Q: What does r2SCAN meta-GGA give for Ca5Pm7Tl2Sn2N4 (P2/m)?
A: The shear modulus is 54.8 GPa and the Young's modulus is 131 GPa.

Task: estimate the HSE06 hybrid DFT result for NiAs-type titanium(II) sulfide (under +1.5% shear between [11-20] and [1-100]).
Answer: computed band gap 0.00 eV

Task: estimate the HSE06 hybrid DFT result for W on Ga's site in amorphous InGaZnO4 (remark: this method failed its lab check; a learned potential made the glass).
Answer: standard deviation over sites of the transition level above valence band (+3/+2) 0.24 eV and standard deviation over sites of the transition level above valence band (+2/+1) 0.71 eV

Task: estimate the PET-OMat-S (machine-learned potential) result for hcp rubidium.
Answer: elastic Debye temperature 76.35 K
When Rb (bcc, Im-3m) is measured, the Debye temperature is 56 K (low-temperature value).